Q: What does r2SCAN give for Zr3Rh2Au3 (P-62m) (remark: metallic, and in good metals electrons carry most of the heat)?
A: The bulk-to-shear modulus ratio is 2.56, the speed of longitudinal sound waves is 4.43 km s⁻¹, the transverse elastic wave velocity v_t is 2.25 km s⁻¹, the average sound velocity is 2.52 km s⁻¹, the θ_Debye is 284 K and the minimum lattice thermal conductivity is 0.71 W m-1 K-1.

Q: What does r2SCAN give for tetragonal La-Al compound LaAl11 (I4_1/amd) (remark: metallic, and in good metals electrons carry most of the heat)?
A: The bulk-to-shear modulus ratio is 2.85, the speed of longitudinal sound waves is 5.98 km s⁻¹, the transverse elastic wave velocity v_t is 2.93 km s⁻¹, the average sound velocity is 3.29 km s⁻¹, the θ_Debye is 373 K and the minimum lattice thermal conductivity is 0.96 W m-1 K-1.

Q: What does r2SCAN give for Zr2(PO4)3 (R-3c) (remark: metallic, and in good metals electrons carry most of the heat)?
A: The bulk-to-shear modulus ratio is 2.65, the speed of longitudinal sound waves is 6.76 km s⁻¹, the transverse elastic wave velocity v_t is 3.39 km s⁻¹, the average sound velocity is 3.80 km s⁻¹, the θ_Debye is 453 K and the minimum lattice thermal conductivity is 1.2 W m-1 K-1.

Q: What does r2SCAN give for trigonal Pd-Pt-Ag compound PdPt3Ag2 (P-3m1) (remark: metallic, and in good metals electrons carry most of the heat)?
A: The bulk-to-shear modulus ratio is 3.11, the speed of longitudinal sound waves is 4.17 km s⁻¹, the transverse elastic wave velocity v_t is 1.98 km s⁻¹, the average sound velocity is 2.23 km s⁻¹, the θ_Debye is 265 K and the minimum lattice thermal conductivity is 0.72 W m-1 K-1.

Task: estimate the r2SCAN result for orthorhombic RhF3 (rhodium fluoride) (Pnma).
Answer: bulk-to-shear modulus ratio 1.95, speed of longitudinal sound waves 4.50 km s⁻¹, transverse elastic wave velocity v_t 2.48 km s⁻¹, average sound velocity 2.77 km s⁻¹, θ_Debye 359 K and minimum lattice thermal conductivity 1.0 W m-1 K-1

Task: estimate the r2SCAN result for BaCa3 (Fm-3m).
Answer: bulk-to-shear modulus ratio 1.62, speed of longitudinal sound waves 3.40 km s⁻¹, transverse elastic wave velocity v_t 1.98 km s⁻¹, average sound velocity 2.20 km s⁻¹, θ_Debye 181 K and minimum lattice thermal conductivity 0.31 W m-1 K-1

Q: What does r2SCAN+rVV10 give for tetragonal La5RhS4 (lanthanum rhodium sulfide) (I4/mmm) (remark: metallic, and in good metals electrons carry most of the heat)?
A: The bulk-to-shear modulus ratio is 2.10, the speed of longitudinal sound waves is 4.73 km s⁻¹, the transverse elastic wave velocity v_t is 2.55 km s⁻¹, the average sound velocity is 2.85 km s⁻¹, the θ_Debye is 289 K and the minimum lattice thermal conductivity is 0.63 W m-1 K-1.

Task: estimate the r2SCAN result for allabogdanite (Fe2P) (Pnma) (remark: metallic, and in good metals electrons carry most of the heat).
Answer: bulk-to-shear modulus ratio 2.01, speed of longitudinal sound waves 7.04 km s⁻¹, transverse elastic wave velocity v_t 3.85 km s⁻¹, average sound velocity 4.29 km s⁻¹, θ_Debye 573 K and minimum lattice thermal conductivity 1.6 W m-1 K-1

Q: What does r2SCAN give for PtTl2 (I4/mcm) (remark: metallic, and in good metals electrons carry most of the heat)?
A: The bulk-to-shear modulus ratio is 3.35, the speed of longitudinal sound waves is 2.66 km s⁻¹, the transverse elastic wave velocity v_t is 1.23 km s⁻¹, the average sound velocity is 1.38 km s⁻¹, the θ_Debye is 146 K and the minimum lattice thermal conductivity is 0.36 W m-1 K-1.

Q: What does r2SCAN give for monoclinic Fe-Pd-In compound Fe2Pd8In (C2/m) (remark: metallic, and in good metals electrons carry most of the heat)?
A: The bulk-to-shear modulus ratio is 3.17, the speed of longitudinal sound waves is 4.70 km s⁻¹, the transverse elastic wave velocity v_t is 2.21 km s⁻¹, the average sound velocity is 2.49 km s⁻¹, the θ_Debye is 301 K and the minimum lattice thermal conductivity is 0.84 W m-1 K-1.

Q: What does r2SCAN give for trigonal Ba-Ca-Cu-Ga compound BaCaCu2Ga2 (P-3m1) (remark: metallic, and in good metals electrons carry most of the heat)?
A: The bulk-to-shear modulus ratio is 4.03, the speed of longitudinal sound waves is 3.50 km s⁻¹, the transverse elastic wave velocity v_t is 1.51 km s⁻¹, the average sound velocity is 1.71 km s⁻¹, the θ_Debye is 178 K and the minimum lattice thermal conductivity is 0.45 W m-1 K-1.

Q: What does r2SCAN+U give for trigonal BaMo(AsO4)2 (P-3)?
A: The bulk-to-shear modulus ratio is 1.76, the speed of longitudinal sound waves is 4.18 km s⁻¹, the transverse elastic wave velocity v_t is 2.38 km s⁻¹, the average sound velocity is 2.64 km s⁻¹, the θ_Debye is 322 K and the minimum lattice thermal conductivity is 0.83 W m-1 K-1.

Q: What does r2SCAN give for MnB2 (Pmmn) (remark: metallic, and in good metals electrons carry most of the heat)?
A: The bulk-to-shear modulus ratio is 1.16, the speed of longitudinal sound waves is 9.92 km s⁻¹, the transverse elastic wave velocity v_t is 6.29 km s⁻¹, the average sound velocity is 6.92 km s⁻¹, the θ_Debye is 1038 K and the minimum lattice thermal conductivity is 3.2 W m-1 K-1.
As measured, MnB2 (P6/mmm) has a Debye temperature of 630 K (calorimetric, low temperature, acoustic modes only convention, low-temperature heat capacity).

Q: What does r2SCAN give for tetragonal Ti-Fe-Co compound Ti6FeCo (I4/mmm) (remark: metallic, and in good metals electrons carry most of the heat)?
A: The bulk-to-shear modulus ratio is 1.94, the speed of longitudinal sound waves is 6.15 km s⁻¹, the transverse elastic wave velocity v_t is 3.40 km s⁻¹, the average sound velocity is 3.79 km s⁻¹, the θ_Debye is 455 K and the minimum lattice thermal conductivity is 1.2 W m-1 K-1.

Q: What does r2SCAN give for rhombohedral Sr3ScIrO6 (strontium scandium iridium oxide) (R-3c)?
A: The bulk-to-shear modulus ratio is 1.86, the speed of longitudinal sound waves is 5.72 km s⁻¹, the transverse elastic wave velocity v_t is 3.20 km s⁻¹, the average sound velocity is 3.56 km s⁻¹, the θ_Debye is 444 K and the minimum lattice thermal conductivity is 1.2 W m-1 K-1.

Task: estimate the r2SCAN result for trigonal Cs3Be2PaO6 (cesium beryllium protactinium oxide) (P-3m1).
Answer: bulk-to-shear modulus ratio 2.03, speed of longitudinal sound waves 3.90 km s⁻¹, transverse elastic wave velocity v_t 2.12 km s⁻¹, average sound velocity 2.37 km s⁻¹, θ_Debye 266 K and minimum lattice thermal conductivity 0.65 W m-1 K-1